Computed values

[RPBE] MgPt (101) surface (space group P4/mmm) (remark: on (101), next to Pt): RPBE dissociative adsorption energy of H2 (adjacent fragments) = -0.32 eV